Calculated properties

At the r2SCAN level, K2PbGeO4 in C2 shows a cell volume V (16 atoms) of 281.7 Å³.

According to PBEsol, Si5C3Ge2 in R3m has a cell volume V (hexagonal axes, Z = 3) of 405.2 Å³.

At the PET-OMat-S (machine-learned potential) level, ZrTi3Si2 in Fmm2 shows a cell volume V of 399.2 Å³, a number of formula units Z of 4 and a volume per atom of 16.63 Å³.

At the HSE06+D3 level, WMoS2Se2 in P2/m shows a cell volume V of 228.0 Å³ and a number of atoms in the cell of 12.

According to rVV10, W2VSe4Te2 in P3m1 has a cell volume V of 212.4 Å³ and a number of atoms in the cell of 9.

At the rev-vdW-DF2 level, Ta2Pt3S6Se4 in P3m1 shows a cell volume V of 302.7 Å³ and a number of formula units Z of 1.

According to PBEsol, Li2CuPS4 in I-42m has a cell volume V of 287.1 Å³ and a number of formula units Z of 2.

According to LDA, Ca4Sn2SeS7 in Pm has a cell volume V of 306.9 Å³ and a number of formula units Z of 1.